According to HSE06, Ag2Li2SrP2 in R-3m (on the lattice of Na2Li2SrP2) has a calculated bandgap energy of 0.65 eV. According to HSE06, V4SbSe8 in No. 119 has a calculated bandgap energy of 0.00 eV. According to HSE06, Be8SiB4 in No. 160 has a calculated bandgap energy of 0.11 eV. According to PBEsol, Sr2Au4ZnAgAl4 in No. 12 (under an applied pressure of 2 GPa) has a calculated bandgap energy of 0.00 eV.